Simulation summary

TeSe3 (P3121)
functional: r²SCAN+rVV10
magnetic moment: 0.00 μB/formula unit

fluorosulfonyl azide (Cc, no. 9)
functional: r²SCAN+D4
magnetic moment: 0.00 μB/formula unit

Sr6P3F (Cmc21)
functional: r²SCAN+rVV10
magnetic moment: 1.8 μB/formula unit

MnLiTe<sub>2</sub> (P3m1, no. 156)
functional: r2SCAN
remark: the magnetic order is undecided
magnetic moment: 4.11 μB/formula unit

BeIr<sub>2</sub>Ru<sub>2</sub>Si<sub>2</sub> (Pnma, no. 62)
functional: PBEsol
magnetic moment: 0.00 μB/formula unit

PtPdCe<sub>2</sub>P<sub>2</sub> (P-6m2, no. 187)
functional: r2SCAN
magnetic moment: 2.02 μB/formula unit

Cu<sub>2</sub>Ba<sub>3</sub>O<sub>5</sub> (Immm, no. 71)
functional: r2SCAN
magnetic moment: 0.00 μB/formula unit

RuSrBa<sub>2</sub>S<sub>6</sub> (I4/m, no. 87)
functional: BEEF-vdW
magnetic moment: 0.14 μB/formula unit

TbHg (Pm-3m)
functional: r2SCAN
remark: other calculations of this phase find no net moment
magnetic moment: 6.24 μB/formula unit

Ni<sub>2</sub>Y<sub>5</sub> (C2/c, no. 15)
functional: r2SCAN
magnetic moment: 0.00 μB/formula unit

eta-Fe<sub>3</sub>Nb<sub>3</sub>N
functional: r2SCAN
magnetic moment: 7.0 μB/formula unit

Ba2NiRuO6 (R-3m)
functional: r²SCAN+U
magnetic moment: 4.0 μB/formula unit